When electrons in Ge4TeSe3 (space group Pmn21) is calculated with HSE06 + spin-orbit coupling, the maximum S²σ/τ at room temperature is 12 ×10¹⁰ W/(m K² s), the maximum S²σ/τ at 600 K is 44 ×10¹⁰ W/(m K² s) and the maximum S²σ/τ at 900 K is 86 ×10¹⁰ W/(m K² s). When holes in HgCd3Te4 (space group P-43m) is calculated with r2SCAN + spin-orbit coupling (remark: The undoped crystal's own electrons and holes change the coefficient by 10 μV/K or more up to 10¹⁸ per cm³ at 600 K and up to 10¹⁹ at 900 K, and the second set's often at heavier doping and lower temperature too. Those values, of which some even have their sign reversed, hang on the gap, and on giving electrons and holes the same relaxation time. r2SCAN usually makes a gap too narrow. HSE06 gives these bands a gap of 0.82 eV), the maximum S²σ/τ at 900 K for abs(S) ≥ 100 μV/K is 31 ×10¹⁰ W/(m K² s). We ran HSE06 + spin-orbit coupling on holes in Cu2ZnSiSe2S2 (space group C2) and found that its maximum S²σ/τ at room temperature is 17 ×10¹⁰ W/(m K² s), its maximum S²σ/τ at 600 K is 49 ×10¹⁰ W/(m K² s) and its maximum S²σ/τ at 900 K is 75 ×10¹⁰ W/(m K² s). We ran r2SCAN + spin-orbit coupling on n-type carriers in D024 ZrPt3 (space group P63/mmc) (remark: The undoped crystal's own electrons and holes change the coefficient by 10 μV/K or more up to 10²¹ per cm³ at 300 K, up to 10²¹ at 600 K and up to 10²¹ at 900 K, and the second set's often at heavier doping and lower temperature too. Those values, of which some even have their sign reversed, hang on the overlap, and on giving electrons and holes the same relaxation time. HSE06 gives these bands no gap) and found that its maximum S²σ/τ at room temperature is 0.14 ×10¹⁰ W/(m K² s), its maximum S²σ/τ at 600 K is 0.27 ×10¹⁰ W/(m K² s) and its maximum S²σ/τ at 900 K is 0.079 ×10¹⁰ W/(m K² s). When holes in CaCl2-type platinum dioxide is calculated with HSE06 + spin-orbit coupling, the maximum S²σ/τ at room temperature is 30 ×10¹⁰ W/(m K² s), the maximum S²σ/τ at 600 K is 53 ×10¹⁰ W/(m K² s) and the maximum S²σ/τ at 900 K is 63 ×10¹⁰ W/(m K² s). When n-type carriers in x-dicalcium silicate is calculated with r2SCAN + spin-orbit coupling, the maximum S²σ/τ at room temperature is 3.0 ×10¹⁰ W/(m K² s), the maximum S²σ/τ at 600 K is 8.2 ×10¹⁰ W/(m K² s) and the maximum S²σ/τ at 900 K is 15 ×10¹⁰ W/(m K² s). We ran r2SCAN + spin-orbit coupling on electrons in BaAgAuSe2 (space group Cmme) (remark: The undoped crystal's own electrons and holes change the coefficient by 10 μV/K or more up to 10¹⁸ per cm³ at 900 K, and the second set's often at heavier doping and lower temperature too. Those values hang on the gap, and on giving electrons and holes the same relaxation time. r2SCAN usually makes a gap too narrow. HSE06 gives these bands a gap of 1.26 eV) and found that its maximum S²σ/τ at room temperature is 15 ×10¹⁰ W/(m K² s), its maximum S²σ/τ at 600 K is 47 ×10¹⁰ W/(m K² s) and its maximum S²σ/τ at 900 K is 76 ×10¹⁰ W/(m K² s). We ran r2SCAN + spin-orbit coupling on holes in fergusonite erbium niobate and found that its maximum S²σ/τ at room temperature is 10 ×10¹⁰ W/(m K² s), its maximum S²σ/τ at 600 K is 25 ×10¹⁰ W/(m K² s) and its maximum S²σ/τ at 900 K is 33 ×10¹⁰ W/(m K² s). We ran r2SCAN + spin-orbit coupling on holes in KZnPO4 (potassium zinc phosphate) (space group Pna21) (remark: The holes are so heavy that they may hop rather than move in bands, which the calculation assumes) and found that its maximum S²σ/τ at room temperature is 7.5 ×10¹⁰ W/(m K² s), its maximum S²σ/τ at 600 K is 7.6 ×10¹⁰ W/(m K² s) and its maximum S²σ/τ at 900 K is 6.9 ×10¹⁰ W/(m K² s). We ran r2SCAN + spin-orbit coupling on holes in Rb2SiAs2 (space group Ibam) and found that its maximum S²σ/τ at room temperature is 6.1 ×10¹⁰ W/(m K² s), its maximum S²σ/τ at 600 K is 16 ×10¹⁰ W/(m K² s) and its maximum S²σ/τ at 900 K is 23 ×10¹⁰ W/(m K² s). When holes in Ba4SrF10 (space group I4/m) is calculated with r2SCAN + spin-orbit coupling (remark: The holes are so heavy that they may hop rather than move in bands, which the calculation assumes), the maximum S²σ/τ at room temperature is 9.1 ×10¹⁰ W/(m K² s), the maximum S²σ/τ at 600 K is 7.3 ×10¹⁰ W/(m K² s) and the maximum S²σ/τ at 900 K is 6.9 ×10¹⁰ W/(m K² s). We ran HSE06 + spin-orbit coupling on holes in Mo3Al8 (space group C2/m) and found that its maximum S²σ/τ at room temperature is 7.8 ×10¹⁰ W/(m K² s), its maximum S²σ/τ at 600 K is 20 ×10¹⁰ W/(m K² s) and its maximum S²σ/τ at 900 K is 27 ×10¹⁰ W/(m K² s). We ran HSE06 + spin-orbit coupling on n-type carriers in BaSrZr2O6 (space group Cmmm) and found that its maximum S²σ/τ at room temperature for abs(S) ≥ 100 μV/K is 7.5 ×10¹⁰ W/(m K² s) and its maximum S²σ/τ at 600 K for abs(S) ≥ 100 μV/K is 28 ×10¹⁰ W/(m K² s). We ran HSE06 + spin-orbit coupling on electrons in BaBOF3 (space group P21/c) and found that its maximum S²σ/τ at room temperature for abs(S) ≥ 100 μV/K is 2.9 ×10¹⁰ W/(m K² s). We ran r2SCAN + spin-orbit coupling on n-type carriers in β-tungsten trioxide (space group Pbcn) and found that its maximum S²σ/τ at room temperature is 12 ×10¹⁰ W/(m K² s), its maximum S²σ/τ at 600 K is 27 ×10¹⁰ W/(m K² s) and its maximum S²σ/τ at 900 K is 43 ×10¹⁰ W/(m K² s). We ran HSE06 + spin-orbit coupling on n-type carriers in LaSiP3 (space group P21/c) and found that its maximum S²σ/τ at room temperature is 14 ×10¹⁰ W/(m K² s), its maximum S²σ/τ at 600 K is 35 ×10¹⁰ W/(m K² s) and its maximum S²σ/τ at 900 K is 55 ×10¹⁰ W/(m K² s).